DFT results

Cu2(CH4N2S)(CN)2 (P21) by r²SCAN => B/G ratio 2.39, longitudinal speed of sound 3.67 km/s, transverse sound velocity 1.90 km/s, average sound velocity 2.13 km/s, Debye temperature 276 K, glass limit of κ_lat 0.79 W m-1 K-1
LaAg2GaSn (P4/nmm) by r²SCAN => modulus of rigidity (G) 28.9 GPa, elastic modulus (E) 77.2 GPa, Poisson's ratio (μ) 0.34, density 7.89 g/cm^3, bulk modulus 78.5 GPa, universal anisotropy factor AU 0.23
tetragonal barium rhodium silicide (BaRh2Si2) (I4/mmm, #139) by r²SCAN => modulus of rigidity (G) 51.5 GPa, elastic modulus (E) 126 GPa, Poisson's ratio (μ) 0.23, density 6.43 g/cm^3, bulk modulus 66.5 GPa, universal anisotropy factor AU 1.2
tetragonal intermetallic VIr8 (I4/mmm, #139) by r²SCAN (remark: metallic, and in good metals electrons carry most of the heat) => B/G ratio 1.61, longitudinal speed of sound 5.63 km/s, transverse sound velocity 3.28 km/s, average sound velocity 3.64 km/s, Debye temperature 449 K, glass limit of κ_lat 1.2 W m-1 K-1
rhombohedral copper palladium telluride (CuPd3Te6) (R3, #146) by r²SCAN (remark: metallic, and in good metals electrons carry most of the heat) => B/G ratio 4.58, longitudinal speed of sound 3.56 km/s, transverse sound velocity 1.47 km/s, average sound velocity 1.66 km/s, Debye temperature 170 K, glass limit of κ_lat 0.43 W m-1 K-1
monoclinic ZrSi2O6 (C2/c, #15), point defect Al_Zr by r2SCAN with HSE06 band edges => PL FWHM (300 K, electron capture, initial charge 0) 0.86 eV
CsRb2Cu3As2 (R-3m) by r2SCAN+rVV10 => calculated band gap 1.49 eV
hexagonal lanthanum platinum germanide (LaPtGe) (P-6m2, #187) by r²SCAN => free-carrier plasma frequency 3.63 eV, root-mean-square Fermi velocity 4.29 ×10⁵ m/s, ρ0 × λ 19.1 ×10⁻¹⁶ Ω m², lowest plasma frequency ωp 1.40 eV, largest principal value of ωp 4.33 eV, product of resistivity and electron mean free path along the most favourable axis 13.7 ×10⁻¹⁶ Ω m²
stannite-type Cu2MnGeSe4 by r²SCAN => atomic volume 22.3 Å^3/atom
orthorhombic CuMnO3F (Imma, #74) by r2SCAN+U => minimum Cu–O interatomic distance 1.84 Å, minimum Mn–F interatomic distance 1.84 Å
monoclinic niobium tungsten tin sulfide (NbWSnS6) (Cm, #8), sheet, 1L nanosheet by HSE06+D3(BJ) => calculated band gap 0.00 eV
Cu(111) [Fm-3m] grown on TbPO4(100) [I41/amd] by r2SCAN+rVV10 (remark: this method failed a lab check: work of separation) => ideal work of separation (W_sep) 0.84 J/m^2
monoclinic calcium yttrium rhodium oxide (Ca2YRhO6) (P21/c, #14) by r²SCAN => m(Rh) 0.94 Bohr magnetons
monoclinic BaBiO3 (C2/m, #12), holes by HSE06 + spin-orbit coupling => thermoelectric power (TEP) at 900 K with doping of 1e+18 per cubic centimetre -52 μV K⁻¹, thermoelectric power (TEP) at 900 K with doping of 1e+19 per cubic centimetre 359 μV K⁻¹, thermoelectric power (TEP) at 900 K with doping of 1e+20 per cubic centimetre 324 μV K⁻¹, thermoelectric power (TEP) at 900 K with doping of 1e+21 per cubic centimetre 129 μV K⁻¹
orthorhombic cesium silver neptunium sulfide (CsAgNpS3) (Cmcm, #63), 300 K by r2SCAN+rVV10 => median velocity of phonons carrying heat along the best-conducting direction 1.3 km/s, median lifetime of heat-carrying phonons along the direction of highest thermal conductivity 14 ps
orthorhombic Zr5Ge2Si2 (Cmce, #64) by r²SCAN => Si 3p orbital occupancy per atom 3.0, Si 3p-band center vs. EF (occupied states) -3.07 eV
monoclinic Cd2GeSn3Se6 (C2/m, #12) by HSE06 => calculated band gap 0.00 eV
monoclinic Y4Sb2TeSe (P2/m, #10) by r2SCAN+rVV10 => electronic DOS at the Fermi energy 0.38 per eV per atom
WMoSe2Te2 (Cm), sheet, 3 layers by rVV10 => cleaving energy 0.46 J/m^2
trigonal Bi4SiTe7 (P-3m1, #164), point defect Vac_Te, Wyckoff position 2c at (0, 0, 0.22), growth conditions giving the defect its lowest formation energy by r2SCAN+rVV10 with HSE06 band edges (remark: further charges may be stable; By its imaginary polar vibration the perfect crystal would distort at 0 K, and these numbers are for the undistorted form) => E_form at the VBM (q = +2) 0.23 eV, E_form at the VBM (q = +1) 1.01 eV, E_form at the VBM (q = 0) 1.09 eV, E_form at the VBM (q = -2) 2.24 eV
monoclinic lanthanum platinum palladium phosphide (La2Pt6Pd2P) (Cm, #8), neutral point defect La_i, calculated in a cell of 33 atoms by r²SCAN => density of electronic states g(E) within roughly 0.4 eV on either side of the Fermi level 0.412 states/eV per atom
glassy C (mass density 2.3 g cm⁻³) by r2SCAN+rVV10 (remark: a learned potential made the glass; this method failed its lab check; its conductivities tend to be low) => kAF (T = 100 K) 0.463 W m-1 K-1, kAF (T = 150 K) 0.857 W m-1 K-1, kAF (T = 200 K) 1.26 W m-1 K-1, kAF (T = 250 K) 1.63 W m-1 K-1, kAF (T = 400 K) 2.46 W m-1 K-1, kAF (T = 500 K) 2.80 W m-1 K-1
triclinic barium manganese tin fluoride (BaMnSn2F8) (P-1, #2) by r2SCAN+U+rVV10 => ⟨V_Bader⟩(Ba) 23.3 Å³, ⟨V_Bader⟩(Mn) 10.3 Å³, ⟨V_Bader⟩(Sn) 20.5 Å³, ⟨V_Bader⟩(F) 13.9 Å³
Y2Fe3CoSi4 (P-4m2) by r²SCAN => modulus of rigidity (G) 81.6 GPa, elastic modulus (E) 201 GPa, Poisson's ratio (μ) 0.23, density 5.67 g/cm^3, bulk modulus 125 GPa, universal anisotropy factor AU 0.21
tetragonal magnesium tin nitride (MgSnN2) (I-42d, #122), point defect C_N by r2SCAN with HSE06 band edges => luminescence band width at room temperature for capture of a hole by the defect with charge -1 0.40 eV
monoclinic intermetallic MnNi4Al (C2/m, #12) by r²SCAN => bulk resistivity times mean free path along the axis where the product is largest 25.1 ×10⁻¹⁶ Ω m²
triclinic zirconium nitride (Zr7N8) (P-1, #2), dilute O solute by r²SCAN => solution energy of O on the N site -3.34 eV, ΔH_sol(O on N site) at saturation 0.87 eV, ΔV per O-for-N substitution -0.1 Å³
tetragonal Cs2NaZrOF5 (I4mm, #107) by r²SCAN => size of the Na NMR quadrupolar coupling CQ 1.69 MHz, max. NQR freq. (Na) 0.844 MHz, zz component of the Zr electric-field-gradient tensor in its principal axis system -10.7 ×10²¹ V/m², Zr-site field-gradient asymmetry parameter 0.00, size of the Zr NMR quadrupolar coupling CQ 45.6 MHz, max. NQR freq. (Zr) 13.7 MHz
triclinic K2H7P3O9 (P-1, #2) by r²SCAN => minimum H–O interatomic distance 1.00 Å, minimum H–P interatomic distance 1.40 Å, minimum P–O interatomic distance 1.49 Å, minimum K–O interatomic distance 2.71 Å
In3Te4 (R-3m), +0.5% biaxial strain in the (0001) plane by r2SCAN+D3(BJ) => atomic volume 31.2 Å^3/atom
orthorhombic titanium tantalum carbide (Ti3TaC4) (Cmmm, #65) by r²SCAN => zz component of the Ta electric-field-gradient tensor in its principal axis system 1.51 ×10²¹ V/m², Ta-site field-gradient asymmetry parameter 0.47, size of the Ta NMR quadrupolar coupling CQ 116 MHz, max. NQR freq. (Ta) 24.3 MHz
monoclinic silver copper oxide (AgCuO2) (C2/m, #12), point defect Vac_Cu, in equilibrium with the competing phases the host would decompose into by r2SCAN with HSE06 band edges => defect formation enthalpy with the Fermi energy at midgap 3.19 eV